[r2SCAN+rVV10, harmonic, at constant volume] TiSe3 [P21/m, #11]: harmonic vibrational heat capacity at 298 K calculated with r2SCAN = 93.6 J/(mol K)